First-principles data

compound & symmetry & method & polycrystalline transverse sound velocity [km/s] & Debye temperature (elastic) [K] \\
\hline
Co2 Ge1 Ir2 O12 Pb1 & P31m, trigonal & MACE-MPA-0 (machine-learned potential) & 2.039 & 303.9 \\